Simulation summary

BEEF-vdW predicts that Ba4BiSbO8 (space group Cmmm) has a unit cell volume of 513.2 Å³, a number of formula units Z of 2 and a volume per atom of 18.33 Å³.